Simulation summary

CHGNet 0.3.0 (machine-learned potential) run on zinc-blende InP in F-43m, +1% biaxial strain in the (110) plane finished: energy difference ΔE with respect to the unstrained lattice = 0.910 meV per atom, half-trace of the in-plane stress tensor (compression negative) = 0.505 GPa